DFT results

[Boltzmann equation in r²SCAN] Al3MgSiAs5 (space group C222_1), temperature: 300: mean lattice thermal conductivity in r2SCAN at 300 K = 32.4 W/(m K), lattice thermal conductivity in its worst direction at 300 K by the Boltzmann equation in r2SCAN = 25.62 W/(m K), ratio of the best direction's lattice thermal conductivity to the worst's at 300 K by the Boltzmann equation in r2SCAN = 1.40, mean width of the phonons, as a share of their frequency, at 300 K by the Boltzmann equation in r2SCAN = 0.39 %